Calculated properties

## Cs2PdHgCl6 (I4/mmm)
DFT (r2SCAN) results
conventional cell volume (20 atoms): 603.5 Å³
volume per atom: 30.17 Å³

## AlCuI3Br (Cm)
DFT (LDA) results
conventional cell volume (Z = 2): 341.7 Å³

## In16SnSe7S16 (Cmm2)
HSEsol results
conventional cell volume (Z = 2): 2396 Å³
volume per atom: 29.95 Å³

## AgCr2K3As4 (C2/m)
DFT (r2SCAN) results
conventional cell volume (Z = 4): 1076 Å³

## Al8Ir2V (Immm)
MACE-MPA-0 (machine-learned potential) results
conventional cell volume: 327.6 Å³
number of atoms in the cell: 22
volume per atom: 14.89 Å³

## Zn2GeSiSb2As2 (C2)
PBE0 results
conventional cell volume (16 atoms): 399.5 Å³

## NiPdPtMn (Pmmm)
DFT-PBE results
conventional cell volume (4 atoms): 55.77 Å³

## NaGeCl3 (R3c)
GAM results
conventional cell volume (hexagonal axes): 910.8 Å³
number of formula units Z: 6

## PbCo4FeY12 (Immm)
DFT (r2SCAN) results
conventional cell volume: 905.4 Å³
number of atoms in the cell: 36
volume per atom: 25.15 Å³

## CoZnCsH6 (P312)
DFT (LDA) results
conventional cell volume: 101.8 Å³
number of atoms in the cell: 9

## La2YScO6 (Cm)
MACE-MPA-0+D3(BJ) (machine-learned potential) results
conventional cell volume: 289.0 Å³
number of formula units Z: 2

## Cd2AgCu3Ge2S2Te6 (P1)
MACE-MPA-0 (machine-learned potential) results
conventional cell volume: 449.6 Å³
number of formula units Z: 1

## CuW2O6 (Amm2)
DFT (r2SCAN) results
conventional cell volume (Z = 16): 1956 Å³
volume per atom: 13.58 Å³

## chalcopyrite GaAgSe2
DFT (r2SCAN) results
conventional cell volume (Z = 4): 398.1 Å³

## NiSrSi2 (R-3m)
MS1 results
conventional cell volume (hexagonal axes, Z = 3): 229.1 Å³

## B2 MgSc (Pm-3m)
DFT-PBEsol results
conventional cell volume: 45.25 Å³
number of formula units Z: 1

## Bi2S3 (R-3c)
DFT (LDA) results
conventional cell volume (hexagonal axes, 30 atoms): 801.6 Å³
volume per atom: 26.72 Å³

## BaSrZrTaO6 (P4/nmm)
r2SCAN+D3(BJ)-ATM results
conventional cell volume (20 atoms): 277.8 Å³

## Al2MgS4 (R-3m)
rev-vdW-DF2 results
conventional cell volume (hexagonal axes, 21 atoms): 434.7 Å³

## TmCoO3 (Pnma)
DFT-PBE results
conventional cell volume: 204.0 Å³
number of atoms in the cell: 20
volume per atom: 10.20 Å³

## full-Heusler SnPd2Hf
r2SCAN-L results
conventional cell volume (16 atoms): 285.6 Å³

## AgAlSTe (I212121)
rev-vdW-DF2 results
conventional cell volume: 414.2 Å³
number of formula units Z: 4
volume per atom: 25.89 Å³

## Cr2V (Fd-3m)
DFT (r2SCAN) results
conventional cell volume: 296.0 Å³
number of formula units Z: 8
volume per atom: 12.34 Å³

## SnMgTe2 (R-3m)
rSCAN results
conventional cell volume (hexagonal axes): 355.9 Å³
number of formula units Z: 3